PbHfO₃/Sr₀.₅Pb₀.₅HfO₃, coherently strained to (001)-oriented KTa₀.₇₅Nb₀.₂₅O₃ by a dielectric-dependent hybrid + spin-orbit coupling => valence band offset Ev(PbHfO₃) − Ev(Sr₀.₅Pb₀.₅HfO₃) 0.0583 eV, calculated bandgap of PbHfO₃ 3.05 eV, calculated bandgap of Sr₀.₅Pb₀.₅HfO₃ 3.88 eV
calcium lanthanum tantalum nitride (CaLa₂Ta₂N₆) (space group #139) by HSE06 + spin-orbit coupling => intrinsic a-axis conductivity per unit relaxation time (σa/τ) at T = 600 K 0.0069 ×10¹⁸ per Ω m s, intrinsic a-axis conductivity per unit relaxation time (σa/τ) at T = 900 K 0.14 ×10¹⁸ per Ω m s
Na₂HfTe₃O₁₂ (space group #166) by DFT (r2SCAN) => Vzz at the Na nucleus 0.62 ×10²¹ V/m², ηQ(Na) 0.00, absolute value of eQV_zz/h at the sodium nucleus 1.56 MHz, highest NQR transition frequency for Na 0.778 MHz, Vzz at the Hf nucleus -8.79 ×10²¹ V/m², ηQ(Hf) 0.00
zirconium titanium selenide (ZrTi₃Se₈), neutral antisite zirconium on the titanium sublattice in a sheet, 36-atom simulation cell by DFT (r2SCAN) => valence band maximum below the vacuum level 5.48 eV
YZnGa intermetallic (space group #186), under 8 GPa pressure by DFT (r2SCAN) => lowest q = 0 optical phonon frequency ν_opt (minus sign if imaginary) 129.0 cm^-1
strontium magnesium phosphide (Sr₂MgP₂) (space group #36) by evGW0 from r2SCAN => minimum direct band gap (evGW0) 2.69 eV
Zr3Bi2 (space group Pnma) by r2SCAN+rVV10 => average volume per atom 24.8 Å3/atom
Hf2ZrTaCo8 (space group R3m) by DFT (r2SCAN) => G-modulus 85.1 GPa, modulus of elasticity 222 GPa, Poisson's coefficient ν 0.31, mass density 11.3 g/cm^3, B 191 GPa, universal anisotropy 0.14
Sr₄Ca intermetallic (space group #166) by DFT (r2SCAN) => E_f 0.01 eV/atom
yttrium cobalt oxide (Y₃CoO₆) (space group #36), (110) slab by DFT (r2SCAN) => valence band maximum below the vacuum level 4.32 eV
Na2NpGeTe4 (space group P2/m) by r2SCAN+rVV10 => valence-band separation Ev1 − Ev2 within the VBM spin channel 0.00 eV
ZrAt₂ (space group #11) by r2SCAN+rVV10 => average atomic basin volume of zirconium from Bader analysis 18.5 Å3, average atomic basin volume of astatine from Bader analysis 42.9 Å3
Ce₂Tc₃Cu intermetallic (space group #12) by DFT (r2SCAN) => real part of the dielectric function at 633 nm -5.8, absorptive part ε2 of the complex permittivity for 633 nm light 36
Bi4V2O11 (space group Cm) by DFT (r2SCAN) (remark: signs depend on the cell's orientation) => EO coefficient r11 -9.54 pm/V, EO coefficient r62 -7.08 pm/V, EO coefficient r33 6.96 pm/V, EO coefficient r21 -5.98 pm/V, EO coefficient r42 5.49 pm/V, EO coefficient r31 -2.13 pm/V
cesium thallium indium oxide (Cs₂TlInO₄) (space group #10) by DFT (r2SCAN) => highest zone-center phonon frequency of the computed cell 449.9 cm^-1
Ag3Zn3Al2 (space group C2/m) by DFT (r2SCAN) => Drude plasma frequency 6.25 eV, Fermi velocity vF (rms) 10.3 ×10⁵ m/s, ρ0λ product 13.9 ×10⁻¹⁶ Ω m², lowest free-carrier plasma energy 5.42 eV, highest plasma frequency ωp in any direction 7.07 eV, ρλ along the most favorable axis 10.9 ×10⁻¹⁶ Ω m²